Within r2SCAN with spin–orbit coupling, Hf5CoSn3 (P63/mcm) is found to have a m$_{orb}$(Co) for M ∥ c of 0.094 Bohr magnetons and an orbital magnetic moment of cobalt with spins along the a axis of 0.076 Bohr magnetons.
monoclinic Sc$_4$Sb$_2$AsTe (P2/m, no. 10) was studied in DFT-r2SCAN, where its real part of the dielectric function at 633 nm equals 8.1 and its imaginary dielectric function ε$_2$(633 nm) equals 11.